Calculated properties

DFT-r2SCAN predicts that Hf3GeN (Cmcm) has an energy above hull of 0.0 meV/atom, a cohesive energy of 6.77 eV/atom, a states at Fermi level of 0.40 per eV per atom, an unenhanced Sommerfeld coefficient of 4.75 mJ/(mol K²), a density of 12.82 g/cm³ and a formation energy with spin-orbit coupling of -1.219 eV/atom. r2SCAN+rVV10 gives Y8Ga3Te4S (R-3m) an energy above hull of 45 meV/atom, a cohesive energy of 4.92 eV/atom, a states at Fermi level of 0.42 per eV per atom, an unenhanced Sommerfeld coefficient of 15.7 mJ/(mol K²), a density of 5.66 g/cm³ and a formation energy with spin-orbit coupling of -1.359 eV/atom.